* Cs (100)/GaTe (20-1): r2SCAN+rVV10 with HSE06 band edges (remark: this method failed a lab check: a barrier's change between two metals on one substrate) electron Schottky barrier 0.55 eV, hole Schottky barrier 1.10 eV
* LaGe contact on N-terminated diamond (110): r2SCAN with HSE06 band edges (remark: this method failed its lab check) electron Schottky barrier 2.75 eV, hole Schottky barrier 2.54 eV
* Cmcm ZrSi2(001) on P63mc CdS(10-10): r2SCAN+rVV10 with HSE06 band edges (remark: this method failed a lab check: a barrier's change between two metals on one substrate) electron Schottky barrier 0.36 eV, hole Schottky barrier 1.83 eV
* VNi3 contact on AlGaN2 (0001): r2SCAN with HSE06 band edges (remark: this method failed its lab check) electron Schottky barrier 2.17 eV, hole Schottky barrier 2.01 eV
* WTe2 (001)/GaP (110): r2SCAN+rVV10 with HSE06 band edges (remark: this method failed a lab check: a barrier's change between two metals on one substrate) electron Schottky barrier 0.95 eV, hole Schottky barrier 1.27 eV
* HfGa3 contact on 4H-SiC (0001): r2SCAN with HSE06 band edges (remark: this method failed its lab check) electron Schottky barrier 1.30 eV, hole Schottky barrier 1.83 eV
* Cd contact on ZnTe (001): r2SCAN with HSE06 band edges (remark: this method failed a lab check: a barrier's change between two contacts on one III–V crystal; this method failed a lab check: a barrier's change between two nitrides or other such compounds on Si or Ge) electron Schottky barrier 1.15 eV, hole Schottky barrier 0.810 eV
* monoclinic MoO2 (010)/SrN2O6 (111): r2SCAN+rVV10 with HSE06 band edges (remark: this method failed a lab check: a barrier's change between two metals on one substrate) electron Schottky barrier 1.77 eV, hole Schottky barrier 4.01 eV
* LaPd3 (111)/SrMg2As2 (0001): r2SCAN+rVV10 with HSE06 band edges (remark: this method failed a lab check: a barrier's change between two metals on one substrate) electron Schottky barrier 0.79 eV, hole Schottky barrier 1.06 eV
* In (101)/CaWO4 (001) interface: r2SCAN+rVV10 with HSE06 band edges electron Schottky barrier 1.02 eV
* EuSi2 contact on AlSb (110): r2SCAN with HSE06 band edges (remark: this method failed a lab check: a barrier's change between two contacts on one III–V crystal; this method failed a lab check: a barrier's change between two nitrides or other such compounds on Si or Ge) electron Schottky barrier 0.99 eV, hole Schottky barrier 0.58 eV
* MoB on Si(001): r2SCAN with HSE06 band edges (remark: this method failed its lab check) electron Schottky barrier 0.56 eV, hole Schottky barrier 0.56 eV
* TiZn3 on In2AsP(001): r2SCAN with HSE06 band edges (remark: this method failed its lab check) electron Schottky barrier 0.05 eV, hole Schottky barrier 0.70 eV
* Pt(001) on Nb2O5(100) (B-type pentoxide structure): r2SCAN+rVV10 with HSE06 band edges electron Schottky barrier 0.760 eV
* a-LaYO3/4H-SiC insulator-semiconductor interface: r2SCAN with hybrid band edges (remark: a learned potential made the glass; this method failed a lab check: barrier for electrons) conduction band offset (CBO, LaYO3 relative to 4H-SiC) -0.0420 eV
* Cu(001) on SrHfO3(001) (orthorhombic perovskite structure): r2SCAN+rVV10 with HSE06 band edges electron Schottky barrier 1.88 eV
* 1L PtS2/Ru (10-10) interface: r2SCAN+rVV10 with HSE06 band edges (remark: the sheet didn't stay whole; this method failed a lab check: a barrier's change between two contacts, against spectra) electron Schottky barrier 1.986 eV, hole Schottky barrier 0.665 eV
* CrB (010)/KErS2 (10-14): r2SCAN+rVV10 with HSE06 band edges (remark: this method failed a lab check: a barrier's change between two metals on one substrate; 4f levels left out) electron Schottky barrier 0.96 eV, hole Schottky barrier 2.24 eV
* Au (111)/CaF2 (110) interface: r2SCAN+rVV10 with HSE06 band edges electron Schottky barrier 5.59 eV
* VN contact on CdSe (000-1): r2SCAN with HSE06 band edges (remark: this method failed a lab check: a barrier's change between two contacts on one III–V crystal; this method failed a lab check: a barrier's change between two nitrides or other such compounds on Si or Ge) electron Schottky barrier 0.290 eV, hole Schottky barrier 1.12 eV
* Nb3In on CdZnTe2(110): r2SCAN with HSE06 band edges (remark: this method failed its lab check) electron Schottky barrier 0.58 eV, hole Schottky barrier 0.90 eV
* TaN (10-10) [P-62m]/LaScO3 (001): r2SCAN+rVV10 with HSE06 band edges (remark: this method failed a lab check: a barrier's change between two metals on one substrate) electron Schottky barrier 1.96 eV, hole Schottky barrier 3.88 eV
* Rh2Ge contact on BAs (001): r2SCAN with HSE06 band edges (remark: this method failed a lab check: a barrier's change between two contacts on one III–V crystal; this method failed a lab check: a barrier's change between two nitrides or other such compounds on Si or Ge) electron Schottky barrier 1.53 eV, hole Schottky barrier 0.23 eV
* P63/mmc C(0001) on R-3c Ga2O3(0001): r2SCAN+rVV10 with HSE06 band edges (remark: this method failed a lab check: a barrier's change between two metals on one substrate) electron Schottky barrier 1.96 eV, hole Schottky barrier 2.67 eV [observed: C on Ga2O3 (β): Schottky barrier for electrons = 1.5 eV (single crystal, (-201) face, graphitic carbon contact, after annealing at 595 K in N2, I-V)]
* Rh2Si contact on InAs (100): r2SCAN with HSE06 band edges (remark: this method failed a lab check: a barrier's change between two contacts on one III–V crystal; this method failed a lab check: a barrier's change between two nitrides or other such compounds on Si or Ge) electron Schottky barrier -0.26 eV, hole Schottky barrier 0.51 eV
* PdSi contact on Si (111), with segregated Ir: r2SCAN with HSE06 band edges (remark: this method failed its lab check) electron Schottky barrier 0.59 eV, hole Schottky barrier 0.52 eV
* RuAl (100)/Ba2SnO4 (001): r2SCAN+rVV10 with HSE06 band edges (remark: this method failed a lab check: a barrier's change between two metals on one substrate) electron Schottky barrier 1.11 eV, hole Schottky barrier 3.31 eV
* tetragonal MoO2 (100)/PtF4 (100): r2SCAN+rVV10 with HSE06 band edges (remark: this method failed a lab check: a barrier's change between two metals on one substrate) electron Schottky barrier 1.22 eV, hole Schottky barrier 2.08 eV
* W(110) on HfO2(110) (polar orthorhombic hafnia structure): r2SCAN+rVV10 with HSE06 band edges electron Schottky barrier 2.30 eV
* ScGe (010)/CuAlS2 (110): r2SCAN+rVV10 with HSE06 band edges (remark: this method failed a lab check: a barrier's change between two metals on one substrate) electron Schottky barrier 1.45 eV, hole Schottky barrier 1.68 eV
* ZrSi2 (021)/WSe2 (0001): r2SCAN+rVV10 with HSE06 band edges (remark: this method failed a lab check: a barrier's change between two metals on one substrate) electron Schottky barrier 1.02 eV, hole Schottky barrier 0.40 eV
* Cr3Si contact on β-Ga2O3 (100): r2SCAN with HSE06 band edges (remark: this method failed its lab check) electron Schottky barrier 0.29 eV, hole Schottky barrier 3.90 eV